Calculations on monoclinic Na2TlPuCl8 (P2/m, monoclinic) with r2SCAN+U yield a mean atoms-in-molecules (AIM) charge on Na of 0.89 e, a mean atoms-in-molecules (AIM) charge on Tl of 1.42 e, a mean atoms-in-molecules (AIM) charge on Pu of 2.09 e and a mean atoms-in-molecules (AIM) charge on Cl of -0.66 e.
With r2SCAN and r2SCAN+rVV10, we obtain for monoclinic BiSbS3 (C2/m, monoclinic) a highest infrared-active longitudinal optical mode frequency of 324 cm-1.
Calculations on trigonal Bi4InTe7 (P-3m1, trigonal) with r2SCAN+rVV10 yield a modulus of elasticity in shear of 16.1 GPa, a tensile modulus of 41.4 GPa, a Poisson coefficient of 0.28, a density ρ of 7.50 g cm⁻³, a bulk modulus (K) of 30.2 GPa and a universal anisotropy of 1.6.
With rev-vdW-DF2, we obtain for a freestanding sheet of monoclinic Ge2SeTe (P2_1/m, monoclinic) (2-layer slab) a cleavage energy E_cl of 0.49 J m-2.